HSE06 hybrid DFT predicts that Li migration by the interstitial mechanism in C (space group Fd-3m) (diamond-cubic, charge +1) has a 3D migration barrier of 1.93 eV.

r2SCAN meta-GGA predicts that Zn3(BO3)(PO4) (space group Cm) has a gravimetric heat capacity (T = 300 K) of 0.580 kJ/(kg K).

r²SCAN+rVV10 gives I4/mmm MoSi2(001) on F-43m BP(100) a minimum interfacial distance of 1.97 Å.

r²SCAN+rVV10 gives Ca3BiSb (space group Pmmn) an average atomic basin volume of calcium from Bader analysis of 16.5 Å³, an average atomic basin volume of bismuth from Bader analysis of 62.5 Å³ and an average atomic basin volume of antimony from Bader analysis of 54.8 Å³.